Calculated properties

tetragonal Ni₂CsS₂ (space group I4/mmm, #139) by DFT (r2SCAN) (remark: the magnetic order is undecided) => magnetic moment 0.00 μB/formula unit
L21 InAu₂Er by hybrid DFT (HSE06) (remark: other calculations of this phase find no net moment) => total magnetic moment 2.84 μB per formula unit
cubic Fe₅W (space group F-43m, #216) by DFT (r2SCAN) => net magnetic moment 11.51 μB per formula unit
orthorhombic VCuBiO₅ (space group P2₁2₁2₁, #19) by DFT (r2SCAN) (remark: the magnetic order is undecided) => total spin moment 1.00 μB/formula unit
monoclinic Cu₄Ni₃ (space group C2/m, #12) by DFT (LDA) => net magnetic moment 0.00 μB per formula unit
monoclinic V₃C₂ (space group C2/m, #12) by DFT (r2SCAN) (remark: the magnetic order is undecided) => magnetic moment 0.24 μB/formula unit
orthorhombic Co₂FeMnGe₂ (space group Pmc2₁, #26) by DFT (LDA) (remark: another spin order may be lower) => net moment 5.77 μB/formula unit
MoSi2 (space group Cccm) by DFT (r2SCAN) => net moment per formula unit 0.00 μB
hexagonal GaSi₂Sb (space group P6₃mc, #186) by r²SCAN+rVV10 => magnetic moment 0.00 μB/formula unit
tetragonal Ni₄ScSi₄ (space group P4/mmm, #123) by DFT (r2SCAN) => net magnetic moment 0.00 μB/formula unit
tetragonal Ni₁₂Pd₃Mn (space group P4/mmm, #123) by r²SCAN+rVV10 (remark: another spin order may be lower) => magnetic moment 13.57 μB/formula unit
Th(HF)(HNO3)15(XeF2)14(NO3)XeF3 (space group Cm) by r²SCAN+D4 => magnetic moment per formula unit 0.00 μB